formula  symmetry  method  remark  result
VFeRuPt  Pmmm  r²SCAN  -  volume of the unit cell 54.64 Å³; number of formula units Z 1
InGa₅N₄  Cmc2₁  r²SCAN  -  unit cell volume 544.4 Å³; number of formula units Z 4
Lu₂I₅Cl  F222  r²SCAN  -  unit cell volume (64 atoms) 3466 Å³
NbRuPtPd  Pmmm  PET-MAD-S 1.6 (machine-learned potential)  -  conventional cell volume 60.24 Å³; number of atoms in the cell 4
KIrO₂  R3̄m  r²SCAN  -  unit cell volume (hexagonal axes) 154.4 Å³; number of formula units Z 3
RuCu₂  I4/mmm  PET-MAD-S 1.6 (machine-learned potential)  -  unit cell volume (6 atoms) 74.23 Å³
BaZn₂Sb₂  Pnma  r2SCAN+D3  -  unit cell volume 545.8 Å³; number of formula units Z 4; volume per atom 27.29 Å³
Ag₄NpO₅  I4/m  PBEsol  -  volume of the conventional unit cell (20 atoms) 282.6 Å³
YInN₂  P4/mmm  PET-MAD-S 1.6 (machine-learned potential)  -  unit cell volume 54.97 Å³; number of atoms in the cell 4
BaMgF₄ (barium magnesium fluoride)  Cmc2₁  r2SCAN+rVV10  -  unit cell volume (24 atoms) 340.3 Å³
YTeCl  Pmmn  HSE06+D3  -  cell volume V (6 atoms) 188.3 Å³; volume per atom 31.39 Å³
Pd₅Co₃Ni₂  Cmmm  MACE-MPA-0 (machine-learned potential)  -  unit cell volume 267.4 Å³; number of atoms in the cell 20
Sc2HfTiIr4  Pmm2  r²SCAN  -  cell volume V 136.0 Å³; number of formula units Z 1
Ba₃Pd₂Bi₄  C2/m  r2SCAN+rVV10  -  cell volume (Z = 2) 567.5 Å³
LaAl₂SiSn  P3m1  N12  -  unit cell volume (Z = 1) 115.3 Å³
MnFeSn₄  I422  r²SCAN  -  conventional cell volume (12 atoms) 240.0 Å³
Hf₃PbO₈  Immm  PBEsol  -  cell volume (24 atoms) 309.3 Å³
La₅BiTe₄  I4/mmm  r2SCAN+rVV10  -  cell volume V 685.0 Å³; number of formula units Z 2; volume per atom 34.25 Å³
InGa3O6  Cm  PBEsol  -  unit-cell volume 229.1 Å³; number of formula units Z 2; volume per atom 11.46 Å³
stannite copper cobalt tin selenide  -  PBEsol  -  unit cell volume 350.0 Å³; number of formula units Z 2
RhNiHg₂  P4/mmm  MACE-MPA-0 (machine-learned potential)  doubtful: it relaxed to a cell whose proportions differ from the given one's by over 8%  volume of the unit cell 66.86 Å³; number of atoms in the cell 4; volume per atom 16.71 Å³
Cr₂Pt₆B  Fm3̄m  PBEsol  -  unit cell volume (36 atoms) 509.9 Å³
MnBr2  P-3m1  r²SCAN  -  conventional cell volume 84.15 Å³; number of formula units Z 1
Cs₂Nb₃Sn₅I  P6̄m2  r²SCAN  -  unit cell volume (11 atoms) 412.7 Å³